First-principles data

At the DFT-PBE level, PdAg5Sn2 in Pmm2 shows a volume of the unit cell of 150.4 Å³ and a number of formula units Z of 1.
At the hybrid DFT (HSE06) level, orthorhombic ScMgNO in Pmma, No. 51 shows a volume of the unit cell of 98.73 Å³, a number of formula units Z of 2 and a volume per atom of 12.34 Å³.
At the DFT-PBE level, HfRh3 in Pm-3m shows a volume of the unit cell of 61.72 Å³ and a number of atoms in the cell of 4.
At the DFT-PBEsol level, monoclinic Ga<sub>2</sub>MgSe<sub>3</sub>Te in C2, No. 5 shows a volume of the unit cell (28 atoms) of 746.9 Å³ and a volume per atom of 26.68 Å³.
According to DFT (r2SCAN), τ-Sn<sub>2</sub>Ni<sub>21</sub>B<sub>6</sub> has a volume of the unit cell of 1153 Å³ and a number of atoms in the cell of 116.
At the HSEsol level, MoPt2-type Pt<sub>2</sub>V in Immm, No. 71 shows a volume of the unit cell (6 atoms) of 83.51 Å³ and a volume per atom of 13.92 Å³.
At the DFT-PBEsol level, tetragonal Fe<sub>4</sub>ZrHf<sub>3</sub> in P4/mmm, No. 123 shows a volume of the unit cell of 119.7 Å³, a number of atoms in the cell of 8 and a volume per atom of 14.96 Å³.
According to WC, rocksalt PbTe in Fm-3m, No. 225 has a volume of the unit cell of 271.5 Å³ and a number of formula units Z of 4.
According to DFT (LDA), tetragonal GeC<sub>3</sub> in P-4m2, No. 115 has a volume of the unit cell of 33.03 Å³ and a number of formula units Z of 1.
At the DFT (r2SCAN) level, cubic Y<sub>2</sub>BaO<sub>4</sub> in Fd-3m, No. 227 shows a volume of the unit cell of 987.8 Å³ and a number of atoms in the cell of 56.
According to r²SCAN+SOC, tetragonal RhCaGeSi<sub>2</sub> in I4mm, No. 107 has a volume of the unit cell of 177.7 Å³, a number of atoms in the cell of 10 and a volume per atom of 17.77 Å³.
At the DFT-PBEsol level, rhombohedral GaRe<sub>2</sub>C in R3m, No. 160 shows a volume of the unit cell (hexagonal axes, Z = 3) of 147.2 Å³ and a volume per atom of 12.27 Å³.
According to DFT (LDA), trigonal Ga<sub>2</sub>SbB<sub>3</sub>As<sub>6</sub> in P3m1, No. 156 has a volume of the unit cell (Z = 1) of 201.5 Å³.
According to r²SCAN+U, orthorhombic TiCuLu<sub>2</sub>O<sub>6</sub> in Pmc2<sub>1</sub>, No. 26 has a volume of the unit cell (Z = 2) of 242.4 Å³.
At the DFT (r2SCAN) level, tetragonal PdRbFr<sub>2</sub>F<sub>6</sub> in I4/mmm, No. 139 shows a volume of the unit cell (Z = 2) of 416.4 Å³.
According to DFT-PBEsol, orthorhombic Hf<sub>4</sub>Sr<sub>3</sub>BaO<sub>12</sub> in Amm2, No. 38 has a volume of the unit cell of 549.4 Å³ and a number of formula units Z of 2.